Simulation summary

1. ErPtGe2 (space group Immm): r2SCAN meta-GGA (remark: metallic, and in good metals electrons carry most of the heat) Pugh ratio (K/G) 2.29, speed of sound (longitudinal) 4.25 km s⁻¹, transverse elastic wave velocity v_t 2.23 km s⁻¹, average sound speed v_avg 2.50 km s⁻¹, Debye temperature T_D 279 K, glass limit of κ_lat 0.68 W/(m·K)
2. Mg₆AuIn₂ (space group P6̄2m): r2SCAN meta-GGA (remark: metallic, and in good metals electrons carry most of the heat) Pugh ratio (K/G) 2.08, speed of sound (longitudinal) 4.11 km s⁻¹, transverse elastic wave velocity v_t 2.22 km s⁻¹, average sound speed v_avg 2.48 km s⁻¹, Debye temperature T_D 266 K, glass limit of κ_lat 0.62 W/(m·K)
3. FeAu₄ (space group I4/mmm): r2SCAN meta-GGA (remark: metallic, and in good metals electrons carry most of the heat) Pugh ratio (K/G) 5.58, speed of sound (longitudinal) 3.34 km s⁻¹, transverse elastic wave velocity v_t 1.27 km s⁻¹, average sound speed v_avg 1.44 km s⁻¹, Debye temperature T_D 168 K, glass limit of κ_lat 0.50 W/(m·K)
4. K₂YNb₅O₁₅ (space group Cmmm): r2SCAN meta-GGA Pugh ratio (K/G) 1.98, speed of sound (longitudinal) 7.94 km s⁻¹, transverse elastic wave velocity v_t 4.37 km s⁻¹, average sound speed v_avg 4.87 km s⁻¹, Debye temperature T_D 610 K, glass limit of κ_lat 1.6 W/(m·K)
5. BaSr3Ir (space group P21): r2SCAN+rVV10 (remark: metallic, and in good metals electrons carry most of the heat) Pugh ratio (K/G) 1.57, speed of sound (longitudinal) 2.56 km s⁻¹, transverse elastic wave velocity v_t 1.50 km s⁻¹, average sound speed v_avg 1.67 km s⁻¹, Debye temperature T_D 139 K, glass limit of κ_lat 0.24 W/(m·K)
6. SrCaZnAl (space group Amm2): r2SCAN meta-GGA (remark: metallic, and in good metals electrons carry most of the heat) Pugh ratio (K/G) 1.73, speed of sound (longitudinal) 4.33 km s⁻¹, transverse elastic wave velocity v_t 2.48 km s⁻¹, average sound speed v_avg 2.75 km s⁻¹, Debye temperature T_D 264 K, glass limit of κ_lat 0.54 W/(m·K)
7. UCo₄B (space group P6/mmm): r2SCAN meta-GGA (remark: metallic, and in good metals electrons carry most of the heat) Pugh ratio (K/G) 2.21, speed of sound (longitudinal) 5.08 km s⁻¹, transverse elastic wave velocity v_t 2.70 km s⁻¹, average sound speed v_avg 3.02 km s⁻¹, Debye temperature T_D 393 K, glass limit of κ_lat 1.1 W/(m·K)
8. WMo₃Se₄S₄ (space group P6̄m2): r2SCAN+rVV10 Pugh ratio (K/G) 1.42, speed of sound (longitudinal) 4.01 km s⁻¹, transverse elastic wave velocity v_t 2.42 km s⁻¹, average sound speed v_avg 2.67 km s⁻¹, Debye temperature T_D 296 K, glass limit of κ_lat 0.68 W/(m·K)
9. gadolinium(III) telluride (space group Pnma): r2SCAN+rVV10 Pugh ratio (K/G) 1.87, speed of sound (longitudinal) 3.57 km s⁻¹, transverse elastic wave velocity v_t 1.99 km s⁻¹, average sound speed v_avg 2.22 km s⁻¹, Debye temperature T_D 211 K, glass limit of κ_lat 0.43 W/(m·K)
10. Zr₃Ni₂In₃ (space group P6̄2m): r2SCAN meta-GGA (remark: metallic, and in good metals electrons carry most of the heat) Pugh ratio (K/G) 2.15, speed of sound (longitudinal) 4.92 km s⁻¹, transverse elastic wave velocity v_t 2.64 km s⁻¹, average sound speed v_avg 2.94 km s⁻¹, Debye temperature T_D 328 K, glass limit of κ_lat 0.79 W/(m·K)
11. Heusler Co2TiAl (space group Fm-3m): r2SCAN meta-GGA (remark: metallic, and in good metals electrons carry most of the heat) Pugh ratio (K/G) 1.41, speed of sound (longitudinal) 7.19 km s⁻¹, transverse elastic wave velocity v_t 4.34 km s⁻¹, average sound speed v_avg 4.80 km s⁻¹, Debye temperature T_D 618 K, glass limit of κ_lat 1.7 W/(m·K)
12. YbCuAl (space group P6̄2m): r2SCAN meta-GGA (remark: metallic, and in good metals electrons carry most of the heat) Pugh ratio (K/G) 1.86, speed of sound (longitudinal) 4.03 km s⁻¹, transverse elastic wave velocity v_t 2.25 km s⁻¹, average sound speed v_avg 2.51 km s⁻¹, Debye temperature T_D 281 K, glass limit of κ_lat 0.67 W/(m·K)
13. Nb₂Co₂Pd (space group P4/mbm): r2SCAN meta-GGA (remark: metallic, and in good metals electrons carry most of the heat) Pugh ratio (K/G) 2.09, speed of sound (longitudinal) 5.83 km s⁻¹, transverse elastic wave velocity v_t 3.15 km s⁻¹, average sound speed v_avg 3.52 km s⁻¹, Debye temperature T_D 432 K, glass limit of κ_lat 1.1 W/(m·K)
14. Cs2TiO(P2O7) (space group P212121): r2SCAN meta-GGA Pugh ratio (K/G) 1.81, speed of sound (longitudinal) 3.77 km s⁻¹, transverse elastic wave velocity v_t 2.13 km s⁻¹, average sound speed v_avg 2.37 km s⁻¹, Debye temperature T_D 269 K, glass limit of κ_lat 0.65 W/(m·K)
15. La₂RuIr₃Si₄ (space group P4̄m2): r2SCAN meta-GGA (remark: metallic, and in good metals electrons carry most of the heat) Pugh ratio (K/G) 1.45, speed of sound (longitudinal) 5.36 km s⁻¹, transverse elastic wave velocity v_t 3.21 km s⁻¹, average sound speed v_avg 3.55 km s⁻¹, Debye temperature T_D 406 K, glass limit of κ_lat 0.97 W/(m·K)
16. BaCu3GaS4 (space group P3221): r2SCAN meta-GGA Pugh ratio (K/G) 2.09, speed of sound (longitudinal) 4.89 km s⁻¹, transverse elastic wave velocity v_t 2.65 km s⁻¹, average sound speed v_avg 2.95 km s⁻¹, Debye temperature T_D 325 K, glass limit of κ_lat 0.77 W/(m·K)